With PBEsol, we obtain for TiPt2CoGe2 (P-6m2) a mean density of states in a window of roughly ±0.2 eV centred on EF of 0.946 states/eV per atom, a spin polarization around the Fermi energy of -10.98 % and a largest atomic spin magnetic moment of 0.518 Bohr magnetons.
Calculations on a (001) film of CrP4 (chromium phosphide) (thickness ≈ 11 Å) with HSE06 (remark: doubtful) yield a mean density of states in a window of roughly ±0.2 eV centred on EF of 0.081 states/eV per atom, a spin polarization around the Fermi energy of -25.92 % and a largest atomic spin magnetic moment of 2.629 Bohr magnetons.
With LDA, we obtain for bcc Zr a mean density of states in a window of roughly ±0.2 eV centred on EF of 1.837 states/eV per atom and a ⟨vF⟩ of 4.029 10⁵ m/s.
With BEEF-vdW, we obtain for the (110) face of RuCuAl2 intermetallic (Fm-3m) (10.5 Å thick film) a mean density of states in a window of roughly ±0.2 eV centred on EF of 0.418 states/eV per atom.